Within r2SCAN, Br4 F10 H4 Si3 Y4 (C2/m) is found to have a signed distance to the hull of all other phases (positive above) of 67 meV atom⁻¹.
Within r2SCAN, N4 Ti1 V1 Zr2 (R$\bar{3}$m) is found to have a signed distance to the hull of all other phases (positive above) of 67 meV atom⁻¹ and a total density of states (TDOS) at E$_F$ of 0.29 per eV per atom.
Within r2SCAN+rVV10, Ge22 Mo1 Na1 Sn8 Te32 (Cm) (remark: with spin-orbit coupling) is found to have a signed distance to the hull of all other phases (positive above) of 66 meV atom⁻¹.